Nb₄NiSi (P4/mcc); r2SCAN; S_vib(50 K): 9.6 J/(mol K); S_vib(100 K): 45.6 J/(mol K); S_vib(200 K): 117.0 J/(mol K); S_vib(298 K): 168.6 J/(mol K); S_vib(600 K): 268.2 J/(mol K); S_vib(1000 K): 343.8 J/(mol K)